* gadolinium molybdate (Gd2Mo3O12) (C2/c): r2SCAN with independent particles and HSE06's gap Abbe's number 26.3, spread in the absorption edge across light polarizations 0.02 eV, independent-particle electronic dielectric constant 4.50, maximum theoretical power conversion efficiency (PCE) of a solar absorber layer 30 nm thick 0.0 %, absorption coefficient at 589 nm 0.00 per μm